Crystal & Space group & Method & Remark & Result \\
\hline
orthorhombic LaRh₅Sb₂ (lanthanum rhodium antimonide) & Immm, no. 71 & r²SCAN & - & formation energy relative to the convex hull 73 meV atom⁻¹; cohesive energy per atom 5.07 eV per atom; Fermi-level density of states 0.65 per eV per atom; band-structure Sommerfeld coefficient γ_band 12.32 mJ/(mol K²); ρ 9.98 g/cm3; formation energy with SOC -0.538 eV per atom \\
Mn3AlC & Pm-3m & r²SCAN & - & formation energy relative to the convex hull 0.0 meV atom⁻¹; cohesive energy per atom 4.36 eV per atom; Fermi-level density of states 0.52 per eV per atom; band-structure Sommerfeld coefficient γ_band 6.05 mJ/(mol K²); ρ 5.46 g/cm3 \\
Rh4Ir3Zn & C2/m & r²SCAN & - & formation energy relative to the convex hull 26 meV atom⁻¹; cohesive energy per atom 5.68 eV per atom; Fermi-level density of states 0.73 per eV per atom; band-structure Sommerfeld coefficient γ_band 13.84 mJ/(mol K²); ρ 15.8 g/cm3; formation energy with SOC -0.111 eV per atom \\
Zr6CN5 & C2/m & r²SCAN & - & formation energy relative to the convex hull 1 meV atom⁻¹; cohesive energy per atom 7.29 eV per atom; Fermi-level density of states 0.27 per eV per atom; band-structure Sommerfeld coefficient γ_band 7.7 mJ/(mol K²); ρ 7.12 g/cm3 \\
orthorhombic Co₂SbAs & Pmmn, no. 59 & r²SCAN & - & formation energy relative to the convex hull 64 meV atom⁻¹; cohesive energy per atom 3.81 eV per atom; Fermi-level density of states 0.50 per eV per atom; band-structure Sommerfeld coefficient γ_band 4.72 mJ/(mol K²); ρ 8.67 g/cm3; formation energy with SOC -0.094 eV per atom \\
tetragonal V-Ir compound VIr₈ & I4/mmm, no. 139 & r²SCAN & - & formation energy relative to the convex hull 21 meV atom⁻¹; cohesive energy per atom 7.08 eV per atom; Fermi-level density of states 0.78 per eV per atom; band-structure Sommerfeld coefficient γ_band 16.65 mJ/(mol K²); ρ 20.88 g/cm3; formation energy with SOC -0.228 eV per atom \\
orthorhombic Sc₄GaBiO (scandium gallium bismuth oxide) & Cmcm, no. 63 & r²SCAN & - & formation energy relative to the convex hull 88 meV atom⁻¹; cohesive energy per atom 4.78 eV per atom; Fermi-level density of states 0.57 per eV per atom; band-structure Sommerfeld coefficient γ_band 9.38 mJ/(mol K²); ρ 5.68 g/cm3; formation energy with SOC -1.331 eV per atom \\
tetragonal Mn₂CoZnN (manganese cobalt zinc nitride) & P4/mmm, no. 123 & r²SCAN & - & formation energy relative to the convex hull 71 meV atom⁻¹; cohesive energy per atom 3.77 eV per atom; Fermi-level density of states 0.34 per eV per atom; band-structure Sommerfeld coefficient γ_band 3.95 mJ/(mol K²); ρ 7.08 g/cm3 \\
monoclinic Er₂Al₃Si₂ (erbium aluminum silicide) & C2/m, no. 12 & r²SCAN & - & formation energy relative to the convex hull 0.0 meV atom⁻¹; Fermi-level density of states 0.26 per eV per atom; band-structure Sommerfeld coefficient γ_band 4.34 mJ/(mol K²); ρ 6.05 g/cm3 \\
SrMgSi & P4/nmm & r²SCAN & - & formation energy relative to the convex hull 0.0 meV atom⁻¹; cohesive energy per atom 3.20 eV per atom; Fermi-level density of states 0.03 per eV per atom; band-structure Sommerfeld coefficient γ_band 0.21 mJ/(mol K²); ρ 3.00 g/cm3 \\
monoclinic ZrTi₂NiPd₃As₄ & Pm, no. 6 & r²SCAN & - & formation energy relative to the convex hull 30 meV atom⁻¹; cohesive energy per atom 4.74 eV per atom; Fermi-level density of states 0.15 per eV per atom; band-structure Sommerfeld coefficient γ_band 3.7 mJ/(mol K²); ρ 7.80 g/cm3 \\
hexagonal HfZrBiSb (hafnium zirconium bismuth antimonide) & P-6m2, no. 187 & r²SCAN+rVV10 & - & formation energy relative to the convex hull 71 meV atom⁻¹; cohesive energy per atom 5.02 eV per atom; Fermi-level density of states 0.35 per eV per atom; band-structure Sommerfeld coefficient γ_band 3.24 mJ/(mol K²); ρ 9.92 g/cm3; formation energy with SOC -0.503 eV per atom \\
tetragonal Sn₅As₄P & I4/mmm, no. 139 & r²SCAN & - & formation energy relative to the convex hull 37 meV atom⁻¹; cohesive energy per atom 3.15 eV per atom; Fermi-level density of states 0.31 per eV per atom; band-structure Sommerfeld coefficient γ_band 7.4 mJ/(mol K²); ρ 6.59 g/cm3; formation energy with SOC -0.029 eV per atom \\
monoclinic CuPdSe₃ (copper palladium selenide) & P2₁/m, no. 11 & r²SCAN & - & formation energy relative to the convex hull 88 meV atom⁻¹; cohesive energy per atom 3.30 eV per atom; Fermi-level density of states 0.38 per eV per atom; band-structure Sommerfeld coefficient γ_band 4.50 mJ/(mol K²); ρ 6.52 g/cm3 \\
tetragonal Pr₂WC₂ (praseodymium tungsten carbide) & P4₂/mnm, no. 136 & r²SCAN & 4f levels left out & formation energy relative to the convex hull 0.0 meV atom⁻¹; Fermi-level density of states 0.52 per eV per atom; band-structure Sommerfeld coefficient γ_band 6.15 mJ/(mol K²); ρ 9.06 g/cm3; formation energy with SOC -0.243 eV per atom \\
BaMg6Zn6 & Immm & r²SCAN & - & formation energy relative to the convex hull 39 meV atom⁻¹; cohesive energy per atom 1.76 eV per atom; Fermi-level density of states 0.32 per eV per atom; band-structure Sommerfeld coefficient γ_band 9.8 mJ/(mol K²); ρ 4.38 g/cm3 \\